Crystal; Space group; System; Method; Remark; Result
AgCuZnSiTe4; I-4; Al on Zn's site; r2SCAN+rVV10 with HSE06 band edges; further charges may be stable; "(+1/0) thermodynamic transition level above the valence band edge 0.97 eV; (+1/0) thermodynamic transition level below the conduction band edge 0.01 eV"
AgBSe2; No. 2; -; r2SCAN+rVV10; -; "V_zz(B) 2.19 ×10²¹ V/m²; EFG asymmetry parameter η at the B site 0.10; magnitude of e²qQ/h at the B site 2.15 MHz; highest zero-field quadrupole resonance frequency of the B nuclei 1.08 MHz"
La10Ga3Te3; No. 189; -; r²SCAN; -; "average Bader charge of La 1.00 e; average Bader charge of Ga -1.79 e; average Bader charge of Te -1.53 e"
Ti2Pt3Al; No. 65; -; r²SCAN; -; "log-log slope of magnetic moment versus volume 4.14; bulk modulus (K) 197 GPa"
AgSc0.5Al0.5O2; No. 166; disordered solid solution; r²SCAN; -; "mixing enthalpy ΔH_mix 35.4 meV/atom; interaction parameter of mixing Ω_mix 0.566 eV per shared site; mass density 5.92 g/cm^3; relative volume deviation from Vegard's law -0.2 %"
CsCuS3; C2/c; -; r2SCAN+rVV10; -; "distance between nearest sulfur atoms 2.10 Å; shortest Cu–S distance 2.27 Å; shortest Cs–S distance 3.52 Å"
RuAl3; No. 63; -; r²SCAN; -; "CIE L* 72; CIELAB a* 1; color parameter b* -1; CIELAB chroma C* 2"
CrTi2Te4; No. 12; -; HSE; -; calculated energy gap for one spin direction 0.85 eV
BaSrZrO4; No. 107; -; r²SCAN; -; "Kurtz–Perry effective second-harmonic generation coefficient d_KP 0.51 pm/V; largest nonlinear optical coefficient d with fundamental and second harmonic polarised in the same direction 1.15 pm/V; Miller's rule coefficient Δ 0.018 pm/V"
WMo3S8; P-6m2; -; r2SCAN+D3(BJ); -; "length of lattice vector a 3.169 Å; c-axis length 24.68 Å"
Cu2HgSnTe4; No. 82; -; PET-MAD-S 1.6 (machine-learned potential); -; lowest Γ-point phonon frequency excluding acoustic modes (imaginary reported as negative) 38.61 cm-1
BaFeO3; No. 221; europium substituting for barium, 1 out of 7; r²SCAN; -; "density of states N(E) averaged over approximately E_F ± 0.4 eV 0.237 states/eV per atom; spin polarization ratio near the Fermi energy 31.03 %; total magnetic moment per cell 34.22 μB; maximum site-projected spin moment 6.072 μB"
LaRhGeN; No. 129; -; r²SCAN; -; "Fermi-level DOS projected onto La 5d orbitals (per eV per La atom) 0.35; Fermi-level DOS projected onto La 4f orbitals (per eV per La atom) 0.077; Fermi-level DOS projected onto Rh 4d orbitals (per eV per Rh atom) 0.39; Fermi-level DOS projected onto Ge 4s orbitals (per eV per Ge atom) 0.059; Fermi-level DOS projected onto Ge 4p orbitals (per eV per Ge atom) 0.23; Fermi-level DOS projected onto N 2p orbitals (per eV per N atom) 0.15"
CrB-type NbB; No. 63; at 600 kelvin; r²SCAN; "metallic, and in good metals electrons carry most of the heat; by r2SCAN, their part is 76 W/(m K) at 300 K; the lattice part leaves out scattering by electrons, so may be too high"; "lattice thermal conductivity along the a axis 110 W m⁻¹ K⁻¹; κ_L along b 74 W m⁻¹ K⁻¹; lattice thermal conductivity κ_l in the c direction 84 W m⁻¹ K⁻¹"
HfSi(110)/Ti5Al2C3(0001) interface; -; -; r2SCAN+rVV10; -; "work of separation 3.52 J m⁻²; minimum interfacial distance 2.58 Å; ΔΦ (HfSi relative to Ti5Al2C3) -1.01 eV"
Sr4Ag; Pm-3m; -; WC; -; lowest Γ-point phonon frequency excluding acoustic modes (imaginary reported as negative) 42.15 cm-1
AgInCl4; P-42c; -; HSE; -; calculated bandgap energy 3.79 eV
Ta2Nb8Rh; C2/m; -; r²SCAN; -; "real part of the relative permittivity at 633 nm -11; imaginary relative permittivity (2nk) at 633 nm 24"
TiNiCu (001); No. 107; NSP calculation; r²SCAN; -; surface energy σ 2.41 J m⁻²
Zn3V2O8; No. 166; -; HSE; -; formation energy per atom -2.00 eV atom⁻¹
HfZrAlSi; No. 38; -; GGA-PBEsol; -; calculated bandgap energy 0.00 eV
BeI2; I41/acd; -; r2SCAN+rVV10; -; "single-axis rms displacement u_rms (Be, 0 K) 0.074 Å; single-axis rms displacement u_rms (I, 0 K) 0.046 Å"
C17H17N3O2S; No. 4; -; r2SCAN+rVV10; -; calculated minimum direct energy gap 3.72 eV
BaCaZnF6; Imma; -; r²SCAN; -; "shear modulus of elasticity 27.5 GPa; Young's modulus (Y) 73.4 GPa; negative ratio of transverse to axial strain 0.34; mass density 4.49 g/cm^3; bulk modulus (K) 73.0 GPa; universal anisotropy index A^U 2.1"
Y2Pd4ZnGa3; No. 115; -; r²SCAN; -; "bare plasma frequency ω_pl 4.73 eV; rms electron group velocity at E_F 5.68 ×10⁵ m/s; ρ·λ 13.1 ×10⁻¹⁶ Ω m²; lowest free-carrier plasma energy 3.81 eV; plasma frequency along the direction where it is highest 5.13 eV; resistivity–mean free path product along the best axis 10.9 ×10⁻¹⁶ Ω m²"
RbNaS; No. 129; sulfur-site vacancy, growth conditions giving the lowest defect formation energy; r2SCAN+rVV10 with HSE06 band edges; further charges may be stable; "defect formation energy at the valence band maximum (q = +2) -2.82 eV; defect formation energy at the valence band maximum (q = +1) -1.65 eV; defect formation energy at the valence band maximum (q = 0) 0.85 eV"
Zr2Cu; I4/mmm; -; r²SCAN; -; "mean Bader atomic volume of zirconium 18.5 Å^3; mean Bader atomic volume of copper 19.8 Å^3"
Sc6SnGe2S3; No. 12; -; HSE; -; calculated bandgap energy 0.00 eV
C11H18N8O3; Pmn21; -; r2SCAN+rVV10; -; "DOS effective mass m_d* of the conduction band 9.4 mₑ; conduction band effective density of states N_c at room temperature 7.2e+20 cm⁻³; CB1–CB2 separation 0.00 eV; valence-band hole effective mass 19 mₑ; density-of-states mass m_d* for holes 15 mₑ; N_V (300 K) 1.4e+21 cm⁻³"
Tb2Ti2O7; No. 227; free holes; HSE; -; "maximum power factor per unit relaxation time (PF/τ) at room temperature 38 ×10¹⁰ W/(m K² s); maximum power factor per unit relaxation time (PF/τ) at 600 K 61 ×10¹⁰ W/(m K² s); maximum power factor per unit relaxation time (PF/τ) at 900 K 62 ×10¹⁰ W/(m K² s)"
SrLa2Sn2; No. 127; -; r²SCAN; -; "V_zz(Sr) 14.0 ×10²¹ V/m²; EFG asymmetry parameter η at the Sr site 0.00; magnitude of e²qQ/h at the Sr site 103 MHz; highest zero-field quadrupole resonance frequency of the Sr nuclei 17.2 MHz; V_zz(La) -13.2 ×10²¹ V/m²; EFG asymmetry parameter η at the La site 0.55"
Li2PtIn; No. 216; -; PBEsol + SOC; -; electrical resistivity at 300 K 9.5 μΩ cm